Simulation summary

Q: What does r²SCAN+rVV10 give for IrTa2O7 (space group P4/mbm)?
A: The ρ is 8.73 g cm⁻³, the signed distance to the hull of all other phases (positive above) is 238 meV/atom, the crystal binding energy relative to isolated atoms is 6.67 eV atom⁻¹ and the N(EF) is 0.19 per eV per atom.